Calculated properties

## rhombohedral Zn3GeO4 (space group R3m)
r²SCAN+rVV10 results
unit cell volume (hexagonal axes, Z = 3): 289.5 Å³

## tetragonal magnesium molybdate (MgMoO4) (space group I4_1/amd)
DFT-PBEsol results
conventional cell volume: 298.9 Å³
number of formula units Z: 4

## Sc5SbSe4 (space group C2/m)
DFT (r2SCAN) results
cell volume V: 427.0 Å³
number of formula units Z: 2
volume per atom: 21.35 Å³

## hexagonal CuIn2S4 (space group P6_3mc)
vdW-DF results
volume of the unit cell (Z = 2): 343.7 Å³

## monoclinic Bi4PO4Cl (space group C2/m)
DFT-PBE results
unit cell volume: 389.4 Å³
number of formula units Z: 2

## cubic palladium(IV) oxide (PdO2) (space group Fm-3m)
DFT-PBEsol results
cell volume V (Z = 4): 120.5 Å³
volume per atom: 10.04 Å³

## AgInTiS3 (space group Cmcm)
r²SCAN+D3(BJ)-ATM results
volume of the unit cell (Z = 4): 510.2 Å³

## orthorhombic BaPtIn2 (space group Cmcm)
DFT (r2SCAN) results
unit-cell volume (16 atoms): 433.3 Å³

## monoclinic Ca3Zn2Si4 (space group C2/m)
DFT (r2SCAN) results
unit cell volume: 375.8 Å³
number of atoms in the cell: 18

## hexagonal potassium lanthanum sulfide (KLaS2) (space group P6_3/mmc)
DFT (r2SCAN) results
unit-cell volume: 234.3 Å³
number of atoms in the cell: 8

## Ti2PtAl3 (space group R-3m)
DFT-PBEsol results
volume of the unit cell (hexagonal axes, 18 atoms): 277.5 Å³

## tetragonal TaSiP (space group P4/nmm)
DFT-PBEsol results
volume of the conventional unit cell: 88.86 Å³
number of atoms in the cell: 6
volume per atom: 14.81 Å³

## rhombohedral Hf3Fe4In (space group R-3m)
MACE-MPA-0 (machine-learned potential) results
unit cell volume (hexagonal axes, Z = 3): 370.0 Å³
volume per atom: 15.42 Å³

## cubic Mg2Sc6N (space group Fm-3m)
MACE-MPA-0 (machine-learned potential) results
unit cell volume (36 atoms): 773.1 Å³

## tetragonal KFeB3As (space group I4/mmm)
DFT (r2SCAN) results
volume of the conventional unit cell (24 atoms): 334.8 Å³

## tetragonal SrSnO3 (space group I4/mcm)
DFT (LDA) results
conventional cell volume (20 atoms): 260.6 Å³

## monoclinic Cs3InAs2 (space group P2_1/c)
r²SCAN+rVV10 results
unit-cell volume (Z = 4): 984.5 Å³

## tetragonal caesium perbromate (CsBrO4) (space group I4_1/amd)
r²SCAN+rVV10 results
volume of the unit cell (Z = 4): 464.9 Å³

## scheelite-type sodium rhenate(VII)
HSEsol results
volume of the conventional unit cell (24 atoms): 328.3 Å³

## tetragonal Nd2CoO4 (space group I4/mmm)
CHGNet 0.3.0 (machine-learned potential) results
cell volume (Z = 2): 186.8 Å³

## triclinic ordered In0.2Ga0.8N (space group P1)
PET-OMat-S (machine-learned potential) results
unit cell volume: 125.4 Å³
number of atoms in the cell: 10
volume per atom: 12.54 Å³

## Bi3SbSi6S18 (space group P3)
DFT-PBEsol results
conventional cell volume: 715.7 Å³
number of formula units Z: 1

## Sn2MnReO6 (space group Fm-3m)
DFT-PBEsol results
remark: doubtful
unit cell volume (Z = 4): 476.4 Å³

## orthorhombic Pt3Al (space group Pmmn)
EAM (force field) results
cell volume V (8 atoms): 121.4 Å³
volume per atom: 15.18 Å³

## MnP-type ZrTe (space group Pnma)
PET-OMat-S (machine-learned potential) results
unit cell volume: 197.2 Å³
number of formula units Z: 4

## rhombohedral Ca2AuO2Br (space group R-3m)
MACE-MPA-0 (machine-learned potential) results
unit cell volume (hexagonal axes): 367.8 Å³
number of formula units Z: 3

## NaSrCrF6 (space group P21/c)
r²SCAN+U results
unit-cell volume (Z = 4): 493.2 Å³

## rhombohedral Be2Zn3Se4Te (space group R3m)
DFT-PBEsol results
cell volume (hexagonal axes, Z = 3): 636.2 Å³

## tetragonal Co4Ge (space group I4/m)
DFT (r2SCAN) results
volume of the unit cell (10 atoms): 113.9 Å³
volume per atom: 11.39 Å³

## orthorhombic Er2Al3N5 (space group Cmc2_1)
DFT (r2SCAN) results
unit-cell volume: 506.8 Å³
number of formula units Z: 4

## Mn2CoZn (space group P4mm)
DFT (r2SCAN) results
conventional cell volume: 53.83 Å³
number of formula units Z: 1

## Ca4SnSe2S3 (space group R-3m)
DFT (r2SCAN) results
cell volume V (hexagonal axes): 739.8 Å³
number of formula units Z: 3